Simulation summary

* CuBe4O5 [Imma]: hybrid DFT (HSE06) computed band gap 3.46 eV
* Mg2SeTe [P3m1], at 6 GPa: SCAN computed band gap 2.67 eV